First-principles data

orthorhombic IrSbS3 in Pnma (temperature: 600, bands: hse06, carriers: electrons, doping: 19) was studied in perturbation theory (r²SCAN), where its electronic permittivity, as AMSET was given it equals 13.6.
monoclinic Zn4(P2S6)3 in C2/m was studied in perturbation theory (r²SCAN), where its electronic permittivity, as AMSET was given it equals 4.9.
Within perturbation theory (r²SCAN), tetragonal YAuTe2 in P-421m (temperature: 600, bands: hse06, carriers: holes, doping: 19) is found to have an electronic permittivity, as AMSET was given it of 12.4.
Within perturbation theory (r²SCAN), InGe2SbTe6 in R3 (temperature: 600, bands: hse06, carriers: holes, doping: 19) is found to have an electronic permittivity, as AMSET was given it of 14.7.